Simulation summary

α-cristobalite-like CO2 (space group P41212); DFT-LDA; unit-cell volume (12 atoms): 87.76 Å³
Cu<sub>6</sub>DyNaO<sub>8</sub> (space group Pm-3); r2SCAN+U; cell volume V (16 atoms): 169.8 Å³; volume per atom: 10.61 Å³
thorium dichloride (ThCl<sub>2</sub>) (space group P6<sub>3</sub>/mmc); HSE06+D3; unit cell volume: 158.3 Å³; number of atoms in the cell: 6
SnSr<sub>2</sub>BaO (space group P4/mmm); r2SCAN+rVV10; conventional cell volume: 143.8 Å³; number of formula units Z: 1; volume per atom: 28.75 Å³
WC-type hafnium monosulfide (space group P-6m2); DFT (PBE); cell volume (Z = 1): 34.51 Å³
Ni<sub>3</sub>Ru<sub>3</sub>Mo<sub>2</sub>NbW<sub>3</sub> (space group P-1); r2SCAN+rVV10; volume of the unit cell: 166.4 Å³; number of atoms in the cell: 12
Sn<sub>4</sub>Ge<sub>7</sub>Si (space group P3m1); PET-OMAD-S (machine-learned potential); unit cell volume (Z = 1): 316.0 Å³
cubic potassium hexabromostannate (space group Fm-3m); DFT (PBEsol); cell volume (Z = 4): 1166 Å³; volume per atom: 32.38 Å³
NbTi<sub>3</sub>Zr<sub>4</sub>Ge<sub>4</sub> (space group I-42m); r2SCAN meta-GGA; conventional cell volume: 437.9 Å³; number of atoms in the cell: 24; volume per atom: 18.25 Å³
MgCu<sub>2</sub>Sr<sub>2</sub>O<sub>2</sub>Se<sub>2</sub> (space group I4/mmm); DFT (PBEsol); conventional cell volume: 293.2 Å³; number of formula units Z: 2
cubic GeTiO<sub>3</sub>; r2SCAN meta-GGA; volume of the unit cell (5 atoms): 57.43 Å³
PbGeC2 (space group P3m1); PET-MAD-S 1.6 (machine-learned potential); unit cell volume: 120.9 Å³; number of formula units Z: 2
Au<sub>3</sub>ZrS<sub>4</sub> (space group P-43m); PET-OMat-S (machine-learned potential); unit cell volume (Z = 1): 217.0 Å³
AlGaRh<sub>2</sub>Fe<sub>2</sub>Ti<sub>2</sub> (space group P-4m2); HSE03; unit-cell volume: 103.7 Å³; number of formula units Z: 1; volume per atom: 12.96 Å³
NbTaCSi (space group R3m); DFT (PBEsol); volume of the unit cell (hexagonal axes): 167.3 Å³; number of atoms in the cell: 12; volume per atom: 13.95 Å³
Cs2PbSnI4Br2 (space group Pmmm); SevenNet-l3i5 (machine-learned potential); conventional cell volume (10 atoms): 479.7 Å³; volume per atom: 47.97 Å³
SnGeP2 (space group I-42d); HSE06 hybrid DFT; unit-cell volume: 360.5 Å³; number of atoms in the cell: 16
cesium iodate (CsIO<sub>3</sub>) (space group R3m); PET-OMAD-S (machine-learned potential); unit cell volume (hexagonal axes): 292.9 Å³; number of formula units Z: 3
NiAs-type nickel(II) telluride; DFT (PBEsol); unit cell volume (4 atoms): 70.80 Å³
CdSiCl<sub>6</sub> (space group R-3); DFT (PBEsol); conventional cell volume (hexagonal axes): 521.1 Å³; number of formula units Z: 3; volume per atom: 21.71 Å³
V12CoGa3 (space group Pmmm); r2SCAN meta-GGA; volume of the unit cell: 210.4 Å³; number of formula units Z: 1; volume per atom: 13.15 Å³
Bi<sub>2</sub>Ba<sub>3</sub>O<sub>8</sub> (space group R-3m); r2SCAN+rVV10; unit-cell volume (hexagonal axes): 710.6 Å³; number of atoms in the cell: 39; volume per atom: 18.22 Å³
SnMg<sub>2</sub>GeO<sub>6</sub> (space group R3); rigid-ion Morse (force field); cell volume V (hexagonal axes): 319.8 Å³; number of formula units Z: 3
Co2NbSi2 (space group Fmmm); HSE06 hybrid DFT; cell volume V: 247.6 Å³; number of atoms in the cell: 20